Calculated properties

formula & symmetry & system & functional & calculated smallest direct gap [eV] & experiment \\
\hline
15R-SiC & - & - & LDA & 3.216 & SiC (3C, F-43m): smallest direct gap 6.0 eV (298 K) \\
trigonal RaSr$_{2}$Se$_{3}$ & P$\bar{3}$m1 & +2% equibiaxial strain in (11$\bar{2}$0), other strain components zero & HSE06 & 3.337 & - \\
triclinic CuAgAl$_{2}$S$_{2}$Se$_{2}$ & P1 & - & evGW0@r2SCAN & 2.381 & - \\